r2SCAN meta-GGA run on Ni₅Sb (space group Cmme) finished: principal EFG component V_zz at the Sb site = 3.35 ×10²¹ V/m², η_Q(Sb) = 0.31, size of the Sb NMR quadrupolar coupling C_Q = 44.0 MHz, highest nuclear quadrupole resonance frequency of antimony = 12.9 MHz
r2SCAN meta-GGA run on Zr4Al11Si (space group Pmmm) finished: calculated band gap = 0.0 eV
r2SCAN meta-GGA run on Li₂PO₂N (space group Cmc2₁) finished: volume per atom = 10 A^3/atom
r2SCAN meta-GGA run on Sc5Zr3N8 (space group R-3m) finished: ħω_p (intraband, unscreened) = 5.86 eV, lowest plasmon energy = 2.12 eV, width of the transparency window above the plasmon = 0.63 eV, localized surface plasmon resonance quality factor −ε_1/ε_2 at 633 nm = 2.3, solar absorptivity of the opaque material = 37 %, daylight transmission at 10 nm thickness = 94 %
r2SCAN meta-GGA run on Sc₃AlO₆ (space group R-3) finished: enthalpy of formation = -3.7 eV/atom
MS1 run on TiCoAl (space group I4mm), -1.5% uniaxial strain along [001], other dimensions held finished: electronic density of states near the Fermi level (within about 0.2 eV) = 0.941 states/eV per atom, average electron speed at the Fermi level = 2.109 10⁵ m/s, energy relative to the unstrained structure = 1.911 meV per atom, σ (uniaxial, tension positive) = -2.858 GPa
HSE06 hybrid DFT run on Na₂CaHfTe₄ (space group P2/m), at 4 GPa finished: volume per atom = 28 A^3/atom
r2SCAN and HSE06 run on CaGd₂O₄ (space group Fd-3m) finished: frequency of the highest polar LO mode = 563 1/cm
GGA-PBEsol run on CuFe₃PtNi (space group Pm) finished: enthalpy of formation = 0.0 eV/atom
r2SCAN meta-GGA run on H-type lanthanum disilicate (space group P-1), +1.6% uniaxial strain along [010], other dimensions held finished: average nearest-neighbor distance ⟨d_NN⟩ = 1.767 Å, minimum first-shell distance around O = 1.601 Å, d_max from O to its first coordination shell = 1.673 Å
r2SCAN+rVV10 with HSE06 band edges run on stannite Ag₂CdGeSe₄, germanium-on-cadmium antisite defect, in the growth that favours it most finished: charge-state +2 formation energy (E_F at the VB maximum) = 0.17 eV, charge-state +1 formation energy (E_F at the VB maximum) = 0.35 eV, charge-state 0 formation energy (E_F at the VB maximum) = 0.61 eV, charge-state -1 formation energy (E_F at the VB maximum) = 2.08 eV
r2SCAN meta-GGA run on La₃MgAl (space group Cmcm) finished: principal EFG component V_zz at the Mg site = -0.20 ×10²¹ V/m², η_Q(Mg) = 0.10, size of the Mg NMR quadrupolar coupling C_Q = 0.986 MHz, highest nuclear quadrupole resonance frequency of magnesium = 0.295 MHz, principal EFG component V_zz at the Al site = -0.27 ×10²¹ V/m², η_Q(Al) = 0.43